Simulation summary

We ran r2SCAN on AgGaAl (C2/m) and found that its permittivity at 633 nm (ε1) is -18 and its permittivity at 633 nm (ε2) is 33. We ran r2SCAN on Sc2RhPt (P4/mmm) and found that its permittivity at 633 nm (ε1) is -7.7 and its permittivity at 633 nm (ε2) is 9.0. When CeCoAl (C2/m) is calculated with r2SCAN, the permittivity at 633 nm (ε1) is 8.3 and the permittivity at 633 nm (ε2) is 20. We ran r2SCAN+rVV10 on Sr3Ag2Bi3 (Cmcm) and found that its permittivity at 633 nm (ε1) is 11 and its permittivity at 633 nm (ε2) is 12. When BaSrNiRh (R3m) is calculated with r2SCAN+rVV10, the permittivity at 633 nm (ε1) is 0.74 and the permittivity at 633 nm (ε2) is 13. When ThPt2 (I4/mmm) is calculated with r2SCAN, the permittivity at 633 nm (ε1) is 11 and the permittivity at 633 nm (ε2) is 25. When PtInAl (Pnma) is calculated with r2SCAN, the permittivity at 633 nm (ε1) is -7.4 and the permittivity at 633 nm (ε2) is 16. We ran r2SCAN on SrLa8Co2 (C2/m) and found that its permittivity at 633 nm (ε1) is -5.1 and its permittivity at 633 nm (ε2) is 23. When Ni3Cu (R-3m) is calculated with r2SCAN, the permittivity at 633 nm (ε1) is -12 and the permittivity at 633 nm (ε2) is 15. When CaAgGa2 (Cmcm) is calculated with r2SCAN, the permittivity at 633 nm (ε1) is -6.1 and the permittivity at 633 nm (ε2) is 20. When Y4AgIn (P4/mmm) is calculated with r2SCAN, the permittivity at 633 nm (ε1) is -1.1 and the permittivity at 633 nm (ε2) is 14. We ran r2SCAN on Ca2PtGa3 (Cm) and found that its permittivity at 633 nm (ε1) is -1.5 and its permittivity at 633 nm (ε2) is 19. We ran r2SCAN on YRh4Bi (F-43m) and found that its permittivity at 633 nm (ε1) is -13 and its permittivity at 633 nm (ε2) is 25. We ran r2SCAN on InTiS2 (R-3m) and found that its permittivity at 633 nm (ε1) is -3.6 and its permittivity at 633 nm (ε2) is 11. We ran r2SCAN on Ti3NbN (C2/m) and found that its permittivity at 633 nm (ε1) is -1.9 and its permittivity at 633 nm (ε2) is 23. When Sr2Cu4GaGe3 (P-4m2) is calculated with r2SCAN, the permittivity at 633 nm (ε1) is -9.6 and the permittivity at 633 nm (ε2) is 12. When Sc2CuIn8 (P4/mmm) is calculated with r2SCAN, the permittivity at 633 nm (ε1) is -13 and the permittivity at 633 nm (ε2) is 29. We ran r2SCAN on SrNi5Sb3 (Cmcm) and found that its permittivity at 633 nm (ε1) is -5.3 and its permittivity at 633 nm (ε2) is 15. When MoPd4Pt4 (I4/mmm) is calculated with r2SCAN, the permittivity at 633 nm (ε1) is -23 and the permittivity at 633 nm (ε2) is 38. When Sc11Rh4Al9 (Cmmm) is calculated with r2SCAN, the permittivity at 633 nm (ε1) is -1.5 and the permittivity at 633 nm (ε2) is 20. When Pd8AuSb2 (C2/m) is calculated with r2SCAN, the permittivity at 633 nm (ε1) is -5.8 and the permittivity at 633 nm (ε2) is 17. We ran r2SCAN+U on A-site-ordered perovskite Cu3Mn4ThO12 and found that its permittivity at 633 nm (ε1) is 3.7 and its permittivity at 633 nm (ε2) is 3.0. We ran r2SCAN on Sr2Ni2As2N (C2/m) and found that its permittivity at 633 nm (ε1) is -2.7 and its permittivity at 633 nm (ε2) is 5.9. When Mg5PdAu6 (Immm) is calculated with r2SCAN, the permittivity at 633 nm (ε1) is -17 and the permittivity at 633 nm (ε2) is 15.